Calculated properties

Formula, Space group, Theory, Quasiparticle renormalization factor Z at the VBM, QP weight at the CBM
Cu4Ga3AlSe8, P1, GW (G₀W₀@r2SCAN), 0.71, 0.78
Zr2NiRuBi2, I-42d, GW (G₀W₀@r2SCAN), 0.76, 0.73